DFT results

Cs2GaAlTe4 [C2]; r2SCAN+rVV10; cell volume V: 637.4 Å³; number of formula units Z: 2; volume per atom: 39.84 Å³
terbium triformate [#160]; r2SCAN; unit cell volume (hexagonal axes): 370.1 Å³; number of atoms in the cell: 39
α-copper(II) orthovanadate; r2SCAN+U; unit cell volume: 155.1 Å³; number of atoms in the cell: 13
Fe$_3$N$_2$ [#62]; SevenNet-l3i5 (machine-learned potential); cell volume V: 177.4 Å³; number of formula units Z: 4; volume per atom: 8.870 Å³
tin(IV) oxide [#137]; PET-OMat-S (machine-learned potential); unit cell volume (6 atoms): 71.55 Å³
marcasite-type iron diphosphide [#58]; PBEsol; cell volume V: 74.47 Å³; number of atoms in the cell: 6; volume per atom: 12.41 Å³
Sn$_3$Ge$_2$ [#166]; optB88-vdW; cell volume V (hexagonal axes, 15 atoms): 392.2 Å³
Pd$_2$CdIn$_5$ [#38]; PET-OMAD-S (machine-learned potential) (remark: doubtful: it relaxed to a cell whose proportions differ from the given one's by over 8%); volume of the unit cell (16 atoms): 330.4 Å³
CuRu3Al2 [P-3m1]; PET-OMAD-S (machine-learned potential); unit-cell volume (6 atoms): 77.49 Å³
Ti$_2$CoGa$_3$ [#194]; PET-OMat-S (machine-learned potential); conventional cell volume: 175.5 Å³; number of formula units Z: 2
La$_4$CuIn [#123]; BEEF-vdW; conventional cell volume (6 atoms): 190.7 Å³; volume per atom: 31.78 Å³
CaLu$_3$Se$_4$ [#65]; r2SCAN; cell volume: 364.3 Å³; number of formula units Z: 2
K$_2$Co(CO$_3$)$_2$ [#4]; r2SCAN+rVV10; volume of the conventional unit cell (22 atoms): 268.0 Å³
GeVF$_5$ [#15]; r2SCAN+U; unit cell volume (Z = 4): 394.5 Å³; volume per atom: 14.09 Å³
K$_2$Co$_2$W$_2$O$_9$ [#139]; r2SCAN; unit cell volume (Z = 2): 379.5 Å³; volume per atom: 12.65 Å³
Fe2Al5Ge3 [Cm]; r2SCAN; unit cell volume: 330.0 Å³; number of formula units Z: 2
coloradoite (mercury(II) telluride); BEEF-vdW; unit cell volume: 306.1 Å³; number of atoms in the cell: 8
TiSi$_2$O$_6$ [#5]; r2SCAN; volume of the conventional unit cell: 257.4 Å³; number of atoms in the cell: 18; volume per atom: 14.30 Å³
Cd$_5$S$_4$Se [#160]; Stillinger-Weber (force field); unit-cell volume (hexagonal axes): 761.6 Å³; number of atoms in the cell: 30; volume per atom: 25.39 Å³
Al$_5$AsP$_4$ [#36]; r2SCAN+rVV10; unit cell volume: 835.6 Å³; number of formula units Z: 4; volume per atom: 20.89 Å³
TaSn$_2$PtS$_8$ [#10]; r2SCAN+rVV10; volume of the unit cell: 257.8 Å³; number of atoms in the cell: 12
Sn$_6$Al$_2$PN [#12]; PET-OMat-S (machine-learned potential); cell volume V: 451.7 Å³; number of formula units Z: 2
Zn$_2$ZrF$_8$ [#12]; HSE06; volume of the conventional unit cell: 287.2 Å³; number of atoms in the cell: 22; volume per atom: 13.05 Å³
ZrPdSi [P-62m]; PET-OMat-S (machine-learned potential); volume of the conventional unit cell (9 atoms): 150.0 Å³